Calculated properties

DFT-r2SCAN predicts that In4Bi in P-3m1 has a cell volume of 139.5 Å³, a number of formula units Z of 1 and a volume per atom of 27.90 Å³. DFT-r2SCAN gives NaRa2O6Br in Fm-3m a volume of the conventional unit cell of 583.8 Å³ and a number of atoms in the cell of 40. MACE-MPA-0 (machine-learned potential) gives TlCrVI6 in P312 a cell volume of 360.1 Å³ and a number of atoms in the cell of 9. DFT-r2SCAN predicts that Sc2PdSn2 in C2/m has a conventional cell volume (20 atoms) of 433.6 Å³. DFT-r2SCAN predicts that Ru2Ni2GeSi in P4mm has a volume of the unit cell of 76.05 Å³ and a number of formula units Z of 1. HSEsol gives Li2ZnSiSe4 in Pna21 a volume of the conventional unit cell of 711.7 Å³ and a number of formula units Z of 4. DFT-PBEsol predicts that Ru2CuAl in Pmm2 has a conventional cell volume (4 atoms) of 52.47 Å³. DFT-r2SCAN predicts that Cs2PuCl6 (dicesium hexachloroplutonate) in P-3m1 has a unit cell volume of 298.2 Å³, a number of formula units Z of 1 and a volume per atom of 33.13 Å³. DFT-r2SCAN gives TaNbCo2Si4 in P-4m2 a volume of the conventional unit cell (8 atoms) of 105.5 Å³. DFT-r2SCAN gives Sr3Y2Si3O12 in Ia-3d a cell volume V (Z = 8) of 2122 Å³. revPBE predicts that Nb (niobium) has a conventional cell volume (2 atoms) of 36.86 Å³. DFT-PBEsol gives Ba2PtH4 in I4/mmm a conventional cell volume of 230.3 Å³ and a number of formula units Z of 2.